DFT results

NaBa2OsO6 (Fm-3m), (100) surface, ending in half a plane of Ba over O by r²SCAN → on-site magnetic moment μ of the outermost Os atoms 0.38 μ_B
NiCaSi2O6 (C2/c), (110) slab, top layer O (out of SiO2), then SiO (out of SiO2) and O by r2SCAN+U → on-site magnetic moment μ of the outermost Ni atoms 1.67 μ_B
RhMgF6 (R-3), (01-12) slab, top layer a half layer of F, then 2 F and MgRh by r²SCAN → on-site magnetic moment μ of the outermost Rh atoms 0.56 μ_B
Fe2LaSi2 (I4/mmm), (101) slab, top layer Si, then Fe by r²SCAN → on-site magnetic moment μ of the outermost Fe atoms 2.18 μ_B
Heusler SnVFe2, (111) slab, top layer a half layer of Sn, then Fe by r²SCAN → on-site magnetic moment μ of the outermost Fe atoms 2.95 μ_B
Mn2GeC (P63/mmc), (0001) slab, top layer a half layer of Ge, then Mn by r²SCAN → on-site magnetic moment μ of the outermost Mn atoms 2.33 μ_B
MnLa4Se7 (Cm), (010) slab, top layer MnLa4Se7, then MnLa4Se7 by r2SCAN+rVV10 → on-site magnetic moment μ of the outermost Mn atoms 4.27 μ_B
AlFe2B2 MAB phase, (010) slab, top layer a half layer of Al, then Fe by r²SCAN → on-site magnetic moment μ of the outermost Fe atoms 1.78 μ_B